C2 Ge2 Ti1 V3 [P3m1, No. 156], point defect As(Ge) (6-fold site), 1 in every 8 substituted / r2SCAN / density of electronic states g(E) within roughly 0.4 eV on either side of the Fermi level: 0.540 states/eV per atom
HfNbNiGe2 [C2/m], Ti substituting for Hf, 1 in 6 / HSE06 / density of electronic states g(E) within roughly 0.4 eV on either side of the Fermi level: 0.367 states/eV per atom
Ag1 Ti3 [Pm-3n, No. 223] / WC / density of electronic states g(E) within roughly 0.4 eV on either side of the Fermi level: 1.301 states/eV per atom
hexagonal Ni3Sn / r2SCAN (remark: doubtful: the average over energy may be far from the value at the Fermi level itself, and can even change the other way) / density of electronic states g(E) within roughly 0.4 eV on either side of the Fermi level: 0.787 states/eV per atom
Ge2 Ni2 Ru5 Si2 [P3m1, No. 156], keeping the Co5Ni2Si2Ge2 lattice / r2SCAN / density of electronic states g(E) within roughly 0.4 eV on either side of the Fermi level: 0.619 states/eV per atom
Zr6NO2 [Pnnm], neutral N interstitial, 36-atom cell / HISS / density of electronic states g(E) within roughly 0.4 eV on either side of the Fermi level: 0.313 states/eV per atom
Sc2ZnAl3 [R-3m], Hf substituting for Sc, 1 in 8 / PBEsol / density of electronic states g(E) within roughly 0.4 eV on either side of the Fermi level: 0.662 states/eV per atom
P3 S1 Sc4 [Pm-3m, No. 221] / LAK / density of electronic states g(E) within roughly 0.4 eV on either side of the Fermi level: 0.220 states/eV per atom